formula & space group & system & method & DOS near E$_{F}$ (about ±0.2 eV) [states/eV per atom] \\
\hline
HgCdSTe & R3m, rhombohedral & with the lattice vectors of HgZnSTe & revTPSS & 0.045 \\